Computed values

- 1T-NbS₂ (space group #164): r2SCAN+rVV10 a-axis plasma frequency 5.32 eV, plasma energy along the b direction 5.32 eV, plasma frequency for light polarized along c 2.03 eV, ħω_p (largest principal component) 5.32 eV
- ordered Hg₀.₂Cd₀.₄Zn₀.₄ (space group #166): r2SCAN+rVV10 a-axis plasma frequency 8.46 eV, plasma energy along the b direction 8.46 eV, plasma frequency for light polarized along c 8.44 eV, ħω_p (largest principal component) 8.46 eV
- AcIn₄ (space group #74): r2SCAN+rVV10 a-axis plasma frequency 4.64 eV, plasma energy along the b direction 3.81 eV, plasma frequency for light polarized along c 4.11 eV, ħω_p (largest principal component) 4.64 eV
- Bi3Se4 (space group R-3m): r2SCAN+rVV10 a-axis plasma frequency 3.57 eV, plasma energy along the b direction 3.57 eV, plasma frequency for light polarized along c 1.83 eV, ħω_p (largest principal component) 3.57 eV